TaGa3 (I4/mmm) by r2SCAN+rVV10 → cell volume V (Z = 2) 123.2 Å³
Na2CrCl4 (P21/c) by r2SCAN → cell volume V (Z = 2) 314.7 Å³